Compound  Space group  Case  Theory  Remark  Result
Ga3AlO6  R-3  electrons  r²SCAN+SOC  -  thermopower S with 1e+18 carriers/cm³ at 900 K -481 μV/K; thermopower S with 1e+19 carriers/cm³ at 900 K -286 μV/K; thermopower S with 1e+20 carriers/cm³ at 900 K -117 μV/K
CaP7  P21/c  holes  r²SCAN+SOC  The undoped crystal's own electrons and holes change the coefficient by 10 μV/K or more up to 10¹⁸ per cm³ at 900 K, and the second set's often at heavier doping and lower temperature too. Those values hang on the gap, and on giving electrons and holes the same relaxation time. r2SCAN usually makes a gap too narrow. HSE06 gives these bands a gap of 1.62 eV  thermopower S with 1e+18 carriers/cm³ at 900 K 656 μV/K; thermopower S with 1e+19 carriers/cm³ at 900 K 509 μV/K; thermopower S with 1e+20 carriers/cm³ at 900 K 313 μV/K; thermopower S with 1e+21 carriers/cm³ at 900 K 124 μV/K
lanthanum fluoride  P-3c1  electrons  r²SCAN+SOC  The electrons are so heavy that they may hop rather than move in bands, which the calculation assumes  thermopower S with 1e+18 carriers/cm³ at 900 K -933 μV/K; thermopower S with 1e+19 carriers/cm³ at 900 K -734 μV/K; thermopower S with 1e+20 carriers/cm³ at 900 K -536 μV/K; thermopower S with 1e+21 carriers/cm³ at 900 K -337 μV/K
AgMoO3F  P2_1/m  electrons  r²SCAN+SOC  -  thermopower S with 1e+18 carriers/cm³ at 900 K -820 μV/K; thermopower S with 1e+19 carriers/cm³ at 900 K -622 μV/K; thermopower S with 1e+20 carriers/cm³ at 900 K -424 μV/K; thermopower S with 1e+21 carriers/cm³ at 900 K -229 μV/K
Li2NiO3  C2/m  electrons  r²SCAN+U+SOC  -  thermopower S with 1e+18 carriers/cm³ at 900 K -830 μV/K; thermopower S with 1e+19 carriers/cm³ at 900 K -634 μV/K; thermopower S with 1e+20 carriers/cm³ at 900 K -437 μV/K; thermopower S with 1e+21 carriers/cm³ at 900 K -247 μV/K
Ba3W2O9  R-3c  electrons  HSE06+SOC  -  thermopower S with 1e+18 carriers/cm³ at 900 K -796 μV/K; thermopower S with 1e+19 carriers/cm³ at 900 K -598 μV/K; thermopower S with 1e+20 carriers/cm³ at 900 K -399 μV/K; thermopower S with 1e+21 carriers/cm³ at 900 K -199 μV/K
Cd2ZnTe2Se  Cmc2_1  holes  HSE06+SOC  -  thermopower S with 1e+18 carriers/cm³ at 900 K 621 μV/K; thermopower S with 1e+19 carriers/cm³ at 900 K 424 μV/K; thermopower S with 1e+20 carriers/cm³ at 900 K 239 μV/K; thermopower S with 1e+21 carriers/cm³ at 900 K 86 μV/K
AgHgVO4  C2  electrons  HSE06+SOC  -  thermopower S with 1e+18 carriers/cm³ at 900 K -698 μV/K; thermopower S with 1e+19 carriers/cm³ at 900 K -500 μV/K; thermopower S with 1e+20 carriers/cm³ at 900 K -305 μV/K; thermopower S with 1e+21 carriers/cm³ at 900 K -134 μV/K
Zn2GeSiAs4  I-4  holes  HSE06+SOC  -  thermopower S with 1e+18 carriers/cm³ at 900 K 629 μV/K; thermopower S with 1e+19 carriers/cm³ at 900 K 432 μV/K; thermopower S with 1e+20 carriers/cm³ at 900 K 247 μV/K; thermopower S with 1e+21 carriers/cm³ at 900 K 109 μV/K
CuGa2AsTe2  I-4m2  electrons  r²SCAN+SOC  The undoped crystal's own electrons and holes change the coefficient by 10 μV/K or more up to 10¹⁸ per cm³ at 600 K and up to 10¹⁹ at 900 K, and the second set's often at heavier doping and lower temperature too. Those values hang on the gap, and on giving electrons and holes the same relaxation time. r2SCAN usually makes a gap too narrow. HSE06 gives these bands a gap of 0.77 eV  thermopower S with 1e+18 carriers/cm³ at 900 K -212 μV/K; thermopower S with 1e+19 carriers/cm³ at 900 K -306 μV/K; thermopower S with 1e+20 carriers/cm³ at 900 K -202 μV/K
BiGaO2S  P4mm  holes  HSE06+SOC  -  thermopower S with 1e+18 carriers/cm³ at 900 K 807 μV/K; thermopower S with 1e+19 carriers/cm³ at 900 K 609 μV/K; thermopower S with 1e+20 carriers/cm³ at 900 K 413 μV/K; thermopower S with 1e+21 carriers/cm³ at 900 K 228 μV/K
Ca6ZrO8  Fm-3m  electrons  HSE06+SOC  -  thermopower S with 1e+18 carriers/cm³ at 900 K -703 μV/K; thermopower S with 1e+19 carriers/cm³ at 900 K -504 μV/K; thermopower S with 1e+20 carriers/cm³ at 900 K -309 μV/K; thermopower S with 1e+21 carriers/cm³ at 900 K -132 μV/K